Simulation summary

Within DFT (r2SCAN), the 119Sn Mössbauer spectrum of LaNiPdSnAs (P4/nmm) is found to have a Sn isomer shift relative to CaSnO₃ or SnO₂ of 1.75 mm/s, a quadrupole splitting ΔE_Q of Sn of -0.05 mm/s, an EFG tensor eigenvalue V_zz for Sn of 0.64 ×10²¹ V/m² and a tin electric field gradient (EFG) asymmetry parameter of 0.00.